Computed values

Ca3Pt8Bi (R3m, rhombohedral) / r²SCAN / reflectance (450 nm) 54 % / reflectance (550 nm) 56 % / reflectance (633 nm) 55 % / reflectance (650 nm) 55 %
Y2IrPt3Al4 (P-4m2) / r²SCAN / field gradient Vzz (Y) 3.07 ×10²¹ V/m² / field gradient's asymmetry (Y) 0.31
BaSrGa4O8 (Imm2, orthorhombic) / r²SCAN (remark: signs depend on the cell's orientation) / second-harmonic coefficient (d33) -1.98 pm/V / second-harmonic coefficient (d32) 1.24 pm/V / second-harmonic coefficient (d31) 0.59 pm/V
NbPd2 (Immm, orthorhombic) / PET-OMat-S (machine-learned potential) / energy of formation -0.4 eV per atom
SrPd4Ag (F-43m, cubic) / PBEsol / Drude plasma energy (mean over directions) 4.181 eV / resistivity times mean free path, ρλ (mean over directions) 13.22 10⁻¹⁶ Ω m² / Poisson's ratio (Hill average) 0.347 / longitudinal speed of sound in a polycrystal 4.259 km/s / transverse speed of sound in a polycrystal 2.061 km/s / elastic Debye temperature 263.8 K
BaCaN (R3m) / r2SCAN+rVV10 / field gradient Vzz (Ba) -16.0 ×10²¹ V/m² / field gradient's asymmetry (Ba) 0.00 / quadrupole coupling size (Ba) 91.0 MHz / highest NQR line (Ba) 45.5 MHz / field gradient Vzz (Ca) 1.25 ×10²¹ V/m² / field gradient's asymmetry (Ca) 0.00
BaNiCo3O8 (R-3m, rhombohedral) / r2SCAN+U / mean phonon frequency 406 cm-1 / Debye temperature of the mean phonon frequency 779 K / widest phonon gap 0 cm-1 / zero point energy 75.5 meV/atom / isochoric specific heat at 298 K 0.463 J/(g K)
Sr5Ge2N6 (C2/c, monoclinic) / r²SCAN / energy above hull 0.0 meV/atom / cohesive energy 4.30 eV/atom / density 4.88 g/cm³
Zn3B7O13Cl (R3c) / r²SCAN / calculated least direct gap 5.47 eV
monoclinic titanium monoxide, at 300 kelvin / r2SCAN+U / cubic forces at classical thermal displacements percent of harmonic 14 / four phonon percent of heat carrying phonons scattering 3 / tunnelling percent of conductivity 1
La2NiCoO6 (R-3, rhombohedral) / r2SCAN+U / net moment 0.3 μB per atom
Rb3Sr(BO3)2 (P-3m1, trigonal) / HSE06 / calculated gap of one spin 5.23 eV